DFT results

[PBEsol on HSE06 bands] 2H-AlCuO₂ (#194), holes in the valence band: drift mobility at 300 K = 8.8 cm²/Vs, weighted carrier mobility at 300 K = 920 cm²/Vs, diffusivity at 300 K = 0.23 cm²/s, transport relaxation time τ at 300 K = 15 fs, acoustic-phonon resistivity share ρac/ρ to the nearest 5% = 25, conductivity mass (300 K) = 3.0 m₀
[PBEsol on HSE06 bands] argutite (GeO₂), holes in the valence band: 300 K charge-carrier drift mobility parallel to the a-axis = 39 cm²/Vs, c-axis drift mobility (300 K) = 35 cm²/Vs
[PBEsol on HSE06 bands + SOC] 3R-MoSe2 (R3m), electrons (remark: The mobility isn't shown to be converged with the carriers' mesh of wavevectors; The power factor isn't converged with the carriers' mesh of wavevectors): drift mobility at 300 K = 320 cm²/Vs, weighted carrier mobility at 300 K = 540 cm²/Vs, diffusivity at 300 K = 8.3 cm²/s, transport relaxation time τ at 300 K = 110 fs, conductivity mass (300 K) = 0.63 m₀, total density-of-states effective mass at 300 K = 1.4 m₀